DFT results

We ran r2SCAN+rVV10 on Rb3BrF2 (Immm) and found that its convex hull distance ΔE_hull is 27 meV atom⁻¹, its cohesive energy is 3.54 eV per atom and its D_calc is 3.61 g cm⁻³.
When Gd2IrO6 (P212121) is calculated with r²SCAN, the convex hull distance ΔE_hull is 0.0 meV atom⁻¹, the cohesive energy is 6.03 eV per atom, the D_calc is 8.30 g cm⁻³ and the DFT+SOC formation energy is -2.464 eV per atom.
When Na4Ac3ScS8 (R-3m) is calculated with r2SCAN+rVV10, the convex hull distance ΔE_hull is 57 meV atom⁻¹, the cohesive energy is 4.84 eV per atom, the D_calc is 4.42 g cm⁻³ and the DFT+SOC formation energy is -2.033 eV per atom.
We ran r2SCAN+rVV10 on Cs3Ac3PaS8 (R-3m) and found that its convex hull distance ΔE_hull is 35 meV atom⁻¹, its cohesive energy is 5.15 eV per atom, its D_calc is 4.84 g cm⁻³ and its DFT+SOC formation energy is -2.123 eV per atom.
We ran r2SCAN+U on LiTl3Cr2Cl9 (P-3m1) and found that its convex hull distance ΔE_hull is 26 meV atom⁻¹, its D_calc is 4.82 g cm⁻³ and its DFT+SOC formation energy is -1.356 eV per atom.
We ran r2SCAN+U+rVV10 on MnIn3Br5 (I4/mcm) and found that its convex hull distance ΔE_hull is 41 meV atom⁻¹ and its D_calc is 4.83 g cm⁻³.
We ran r²SCAN on Ba2HfP2N6 (R-3m) and found that its convex hull distance ΔE_hull is 96 meV atom⁻¹, its cohesive energy is 5.38 eV per atom, its D_calc is 6.03 g cm⁻³ and its DFT+SOC formation energy is -1.204 eV per atom.
We ran r²SCAN on RbLaO2 (R-3m) and found that its convex hull distance ΔE_hull is 0.0 meV atom⁻¹, its cohesive energy is 5.42 eV per atom and its D_calc is 5.38 g cm⁻³.